First-principles data

DFT-r2SCAN gives tetragonal TaNb2Sb (P42/mmc) a wavelength (dip in reflectance) of 620 nm and a reflectance (dip in reflectance) of 54 %.

DFT-r2SCAN predicts that monoclinic Sc2Hf3NbN6 (C2/m) has an electrons per atom (filled shells, N 2p) of 4.2 and a band centre from the Fermi level (filled shells, N 2p) of -5.27 eV.

DFT-r2SCAN predicts that Mg2PdAu4 (I4/mmm) has an interband ε2 (0.5 eV) of 64, an interband ε2 (0.75 eV) of 76, an interband ε2 (1 eV) of 68, an interband ε2 (1.25 eV) of 39, an interband ε2 (1.5 eV) of 24 and an interband ε2 (2 eV) of 14.

r2SCAN + spin-orbit coupling gives orthorhombic Tl2PdSe2 (Pbam) (remark: The undoped crystal's own electrons and holes change the coefficient by 10 μV/K or more up to 10²⁰ per cm³ at 300 K, up to 10²⁰ at 600 K and up to 10²¹ at 900 K, and the second set's often at heavier doping and lower temperature too. Those values, of which some even have their sign reversed, hang on the overlap, and on giving electrons and holes the same relaxation time. r2SCAN can close a real gap. HSE06 gives these bands a gap of 0.11 eV) a undoped Seebeck coefficient (300 K) of -46 μV/K, a undoped Seebeck coefficient (600 K) of -61 μV/K and a undoped Seebeck coefficient (900 K) of -50 μV/K.

DFT-r2SCAN gives EuSiTeO6 (P312) a states at the Fermi level of 0.39 per eV per atom.

r2SCAN with HSE06 band edges gives N at the O position in cubic Ba2SrSeO6 (Fm-3m) an emission width at 300 K (hole capture at charge -1) of 0.60 eV.

DFT-r2SCAN predicts that rhombohedral Y3Pd8In (R3m) has an absorption of a small sphere in water (400 to 700 nm) of 16 μm²/μm³ and an absorption of a small sphere in water (700 to 1350 nm) of 5.3 μm²/μm³.

r2SCAN+rVV10 predicts that Rb4PdPtAs2 (C2/m) has a volume of 29.7 Å³/atom.